Computed values

Crystal; Symmetry; Method; Result
Sc2IrPdIn4; Amm2, No. 38; r²SCAN; "n(In 5s) per atom summed over filled states 1.1; centroid of the occupied In 5s PDOS (EF = 0) -6.18 eV; n(In 5p) per atom summed over filled states 2.3; centroid of the occupied In 5p PDOS (EF = 0) -3.16 eV"
C6H2NF5; Cc, No. 9; r²SCAN+rVV10; "n(F 2p) per atom summed over filled states 5.2; fluorine 2p band centre (filled states only, valence band top at zero) -6.86 eV"
LaRuGa; P4/nmm; r²SCAN; "n(La 5d) per atom summed over filled states 2.0; centroid of the occupied La 5d PDOS (EF = 0) -2.29 eV; n(La 4f) per atom summed over filled states 0.2; centroid of the occupied La 4f PDOS (EF = 0) -1.65 eV; n(Ru 4d) per atom summed over filled states 7.4; centroid of the occupied Ru 4d PDOS (EF = 0) -2.13 eV"
ScInSn; Cmcm, No. 63; r²SCAN; "n(Sn 5s) per atom summed over filled states 1.4; centroid of the occupied Sn 5s PDOS (EF = 0) -7.33 eV; n(Sn 5p) per atom summed over filled states 2.9; centroid of the occupied Sn 5p PDOS (EF = 0) -2.76 eV"
ScCoSi3; I4mm, No. 107; r²SCAN; "n(Sc 3d) per atom summed over filled states 1.9; centroid of the occupied Sc 3d PDOS (EF = 0) -2.87 eV; n(Co 3d) per atom summed over filled states 8.1; centroid of the occupied Co 3d PDOS (EF = 0) -2.67 eV; n(Si 3p) per atom summed over filled states 2.9; centroid of the occupied Si 3p PDOS (EF = 0) -4.69 eV"
Na2ZrOsO6; Fm-3m, No. 225; r²SCAN; "n(Zr 4d) per atom summed over filled states 1.9; centroid of the occupied Zr 4d PDOS (EF = 0) -4.63 eV; n(Os 5d) per atom summed over filled states 5.0; centroid of the occupied Os 5d PDOS (EF = 0) -5.70 eV; n(O 2p) per atom summed over filled states 4.9; centroid of the occupied O 2p PDOS (EF = 0) -3.93 eV"
FeRu4Ir4; I4/mmm, No. 139; r²SCAN; "n(Fe 3d) per atom summed over filled states 6.5; centroid of the occupied Fe 3d PDOS (EF = 0) -3.32 eV; n(Ru 4d) per atom summed over filled states 7.2; centroid of the occupied Ru 4d PDOS (EF = 0) -3.30 eV; n(Ir 5d) per atom summed over filled states 7.8; centroid of the occupied Ir 5d PDOS (EF = 0) -3.83 eV"
Rb2ReBr5Cl; I4mm, No. 107; r²SCAN+rVV10; "n(Cl 3p) per atom summed over filled states 5.5; chlorine 3p band centre (filled states only, valence band top at zero) -2.86 eV"
Mg2ZrPd; Cmcm; r²SCAN; "n(Zr 4d) per atom summed over filled states 3.3; centroid of the occupied Zr 4d PDOS (EF = 0) -1.70 eV; n(Pd 4d) per atom summed over filled states 9.4; centroid of the occupied Pd 4d PDOS (EF = 0) -3.81 eV"
Ra2CdNpO6; Fm-3m, No. 225; r²SCAN+U; "n(O 2p) per atom summed over filled states 4.9; oxygen 2p band centre (filled states only, valence band top at zero) -2.04 eV"
LaW2Ge2C; P4/mmm, No. 123; r²SCAN; "n(Ge 4s) per atom summed over filled states 1.3; centroid of the occupied Ge 4s PDOS (EF = 0) -9.60 eV; n(Ge 4p) per atom summed over filled states 2.8; centroid of the occupied Ge 4p PDOS (EF = 0) -3.67 eV; n(C 2p) per atom summed over filled states 3.2; centroid of the occupied C 2p PDOS (EF = 0) -4.52 eV"
Ca(HSeO4)2·H2O; P2_1/c, No. 14; r²SCAN+rVV10; "n(H 1s) per atom summed over filled states 0.4; hydrogen 1s band centre (filled states only, valence band top at zero) -6.52 eV; n(Se 4p) per atom summed over filled states 1.4; selenium 4p band centre (filled states only, valence band top at zero) -5.32 eV; n(O 2p) per atom summed over filled states 4.9; oxygen 2p band centre (filled states only, valence band top at zero) -2.39 eV"
Dy2CuB8O16; P2_1/c, No. 14; r²SCAN+U; "n(O 2p) per atom summed over filled states 4.9; oxygen 2p band centre (filled states only, valence band top at zero) -3.52 eV"
La2Fe2O3S2; I4/mmm; r²SCAN; "n(La 5d) per atom summed over filled states 1.2; lanthanum 5d band centre (filled states only, valence band top at zero) -3.85 eV; n(La 4f) per atom summed over filled states 0.2; lanthanum 4f band centre (filled states only, valence band top at zero) -2.94 eV; n(Fe 3d) per atom summed over filled states 6.3; iron 3d band centre (filled states only, valence band top at zero) -3.08 eV"
LaMg3Al8; P3m1, No. 156; r²SCAN; "n(La 5d) per atom summed over filled states 2.8; centroid of the occupied La 5d PDOS (EF = 0) -2.25 eV; n(La 4f) per atom summed over filled states 0.2; centroid of the occupied La 4f PDOS (EF = 0) -1.35 eV; n(Al 3p) per atom summed over filled states 2.4; centroid of the occupied Al 3p PDOS (EF = 0) -3.59 eV"
CsHg; P-1; r²SCAN; "n(Cs 5p) per atom summed over filled states 6.0; centroid of the occupied Cs 5p PDOS (EF = 0) -10.79 eV; n(Hg 5d) per atom summed over filled states 10; centroid of the occupied Hg 5d PDOS (EF = 0) -7.63 eV"